Calculated properties

orthorhombic distrontium silicide (space group Pnma), carriers: holes
functional: hybrid DFT (HSE06)
hole mass mh along the lowest-mass direction with the HSE06 hybrid functional: 0.33 m_0
largest principal hole effective mass (HSE06): 3.25 m_0
assured m*_DOS,h (HSE06): 1.56 m_0
p-type Fermi surface complexity factor calculated with the HSE06 hybrid functional: 3.5
assured hole Fermi surface complexity factor (HSE06): 3.5
min[E_VB1(k) − E_VB2(k)] for the top two valence bands near the VBM (HSE06): 0.01 eV